Within r2SCAN, for the best-conducting or the mean polarisation, CsNb2Te4 [Pmm2, no. 25] is found to have an energy of the lowest-lying plasmon mode for the most conducting or the mean polarization of 0.70 eV. Ag2TaNbS4 [R3m, no. 160] was studied in DFT (r2SCAN), where its total magnetic moment per atom equals 0.00 μB/atom. Rb3AgTe2 [Ibam, no. 72] was studied in DFT-PBE, where its calculated density equals 3.46 g/cm^3 and its cohesive energy equals 2.39 eV per atom. Within DFT-PBE, Cs5Au2Bi [C2/m, no. 12] is found to have a formation energy per atom of -0.32 eV per atom. Within r2SCAN+rVV10, Cs2SnGeI6 [Amm2, no. 38] is found to have a cell volume per atom of 44.6 Å3/atom. FePd4P [Cmcm, no. 63] was studied in DFT (r2SCAN) (remark: the magnetic order is undecided), where its total magnetic moment per atom equals 0.64 μB/atom. Within DFT (LDA), Hf2Cd [I4/mmm] (on the lattice of Hf2Cu) is found to have a computed E_gap of 0.00 eV. The (10-10) surface of HfZr2N3 [P-3m1] (8.3 Å film) was studied in DFT-PBEsol, where its nearest-neighbor distance averaged over all atoms equals 2.141 angstrom, its slab thickness between the outermost nuclei equals 7.027 angstrom and its shortest interatomic distance d_min equals 2.030 angstrom. Within DFT (r2SCAN), interstitial H in BaAl2 [P4/nmm] is found to have an E_b of one added H atom of 0.34 eV, a ΔV on adding one H atom of 1.1 Å3 and a ΔM_tot of the cell on adding one H atom of 0.00 μB. the (100) beta-SbO2 surface [C2/c, no. 15] (8.7 Å slab) was studied in rSCAN (remark: doubtful: it includes the strain energy of another functional's geometry), where its surface energy per unit area equals 1.60 J m⁻². Ir2ZnB2 [I4/mmm, no. 139] was studied in DFT (r2SCAN), where its calculated density equals 14.10 g/cm^3, its formation energy with respect to competing phases equals -82 meV per atom, its cohesive energy equals 5.97 eV per atom and its density of states at the Fermi level equals 0.13 per eV per atom. Within DFT (r2SCAN), CsAgF5 [P4/mmm, no. 123] is found to have a calculated density of 3.94 g/cm^3, a formation energy with respect to competing phases of 7 meV per atom and a cohesive energy of 2.83 eV per atom. In experiments on LiI (Fm-3m), the static permittivity is 16.85. LiI [P63mc] was studied in r2SCAN+rVV10, where its static dielectric constant ε_0 equals 4.8. Within DFT (r2SCAN), RuPtBe2 [Fm-3m, no. 225] is found to have a calculated density of 11.96 g/cm^3, a cohesive energy of 5.42 eV per atom and a density of states at the Fermi level of 0.65 per eV per atom. Within DFT-PBEsol, InBPSb [P3m1] is found to have a cell volume per atom of 21.4 Å3/atom. Within MACE-MPA-0 (machine-learned potential), hexagonal NbB2 (under uniaxial strain of +0.5% in the [0001] direction) is found to have a lowest Γ-point phonon frequency excluding acoustic modes (imaginary reported as negative) of 351.8 cm⁻¹. Cd6S4SeTe [P3m1, no. 156] was studied in DFT (r2SCAN), where its computed minimum direct energy gap equals 0.180 eV. Within DFT-PBEsol, Sc2BiSb [P4/mmm, no. 123] is found to have a cell volume per atom of 25.4 Å3/atom. Within DFT-PBE, CuMg9O10 [P-3m1] is found to have a largest atom-resolved magnetic moment of 0.42 μB, a spontaneous magnetization of 0.06 T, an absolute spin polarisation at the Fermi level of 92 % and an energy advantage of parallel spin alignment over the best alternative arrangement of 0.0 meV per magnetic atom. Within DFT-PBEsol, TiWAl4 [F-43m, no. 216] (remark: doubtful: it includes the strain energy of another functional's geometry) is found to have a formation energy per atom of -0.07 eV per atom. defect chalcopyrite CdGa2Te4 [I-4, no. 82] was studied in r2SCAN's harmonic phonons, where its band-gap ZPR (fixed lattice, r2SCAN phonons) equals -54 meV and its ΔE_g(300 K) at fixed lattice parameters with r2SCAN phonons equals -181 meV. Experimentally, BN (phase not stated) has a density of 2.3 g/cm³ (pyrolytic). BN [P-6m2, no. 187] was studied in r2SCAN+D4, where its calculated density equals 2.32 g/cm^3 and its formation energy with respect to competing phases equals -1248 meV per atom. Experiment gives BaSi2 (Pnma) a formation enthalpy of -36.6 kcal/mol, or -0.529 eV/atom (298 K). BaSi2 [P63/mmc, no. 194] was studied in DFT (r2SCAN), where its formation energy per atom equals -0.43 eV per atom. Measurements on InP (F-43m) find a hole mass of 0.56 m_e (300 K). Within PBE+D3(BJ), InP [R-3m, no. 166] is found to have an orientationally averaged effective hole mass (harmonic average) of 0.126 m_e. YSc3InN5 [Cm, no. 8] was studied in r2SCAN+rVV10, where its computed E_gap equals 1.09 eV. SrCa2Mn2O7 [I4/mmm, no. 139] was studied in DFT (r2SCAN), where its formation energy per atom equals -2.73 eV per atom. Within PET-OMAD-S (machine-learned potential), BaSiF6 [R-3m] is found to have a bulk elastic modulus of 57 GPa. Within VASP (HSE06 on PBE+U geometries), the Sr–O pair in the 20 nm Ga17In19N36 layer is found to have an energy of the defect level above the VB edge of 0.3920 eV and a capture barrier for electrons of 0.233 eV. Within DFT-PBE, LaAu [Fm-3m, no. 225] is found to have a formation energy per atom of -0.70 eV per atom. Within r2SCAN+U+rVV10, Mn3Cl5F [P-1, no. 2] is found to have a calculated density of 3.27 g/cm^3 and a formation energy with respect to competing phases of 52 meV per atom. Within DFT (r2SCAN), Zr4PtSi4 [C2/m, no. 12] is found to have a cell volume per atom of 17.3 Å3/atom. Within r2SCAN+U, KFe3OF8 [P4/mmm, no. 123] is found to have a largest atom-resolved magnetic moment of 4.07 μB, a spontaneous magnetization of 0.00 T and an energy advantage of parallel spin alignment over the best alternative arrangement of -195.6 meV per magnetic atom.